DFT results

[DFT (r2SCAN)] triclinic GeHfNbO16SmZr4 (P1): unit cell volume = 275.8 Å³, number of formula units Z = 1
[r²SCAN+rVV10] trigonal Bi9Ca4CdO30Sb (P3): unit cell volume = 641.7 Å³, number of formula units Z = 1
[SCAN+rVV10] trigonal CdO2S2Sr2Zn (P3m1): unit cell volume = 161.2 Å³, number of formula units Z = 1, volume per atom = 20.15 Å³
[DFT (PBEsol)] rhombohedral Ge2Pt2Si (R3m): volume of the conventional unit cell (hexagonal axes, 30 atoms) = 615.6 Å³
[AM05] orthorhombic Cd2SSe2Zn (Imm2): unit cell volume (Z = 2) = 305.4 Å³
[r²SCAN+rVV10] tetragonal Cu-In compound CuIn2 (P4/mmm): volume of the conventional unit cell (3 atoms) = 62.20 Å³
[hybrid DFT (HSE06)] hexagonal Br3LiPb3Se4Si (P63): unit cell volume = 693.1 Å³, number of atoms in the cell = 24, volume per atom = 28.88 Å³
[DFT (PBEsol)] orthorhombic CFe2SiY (Cmcm): unit cell volume (Z = 4) = 254.4 Å³
[DFT (r2SCAN)] monoclinic copper cadmium manganese selenide CuCdMnSe6 (Pc): volume of the unit cell (18 atoms) = 455.9 Å³
[DFT (PBEsol)] GaAlSe3 (Pmn21): unit cell volume = 259.4 Å³, number of formula units Z = 2
[r²SCAN+U+rVV10] triclinic cesium cadmium manganese bromide CsCd2MnBr8 (P-1): unit-cell volume = 381.4 Å³, number of formula units Z = 1
[MACE-MPA-0 (a learned potential that was trained on PBE), at its own relaxed structure and not DFT's] tetragonal Mn2Sb: unit cell volume = 100.0 Å³, number of formula units Z = 2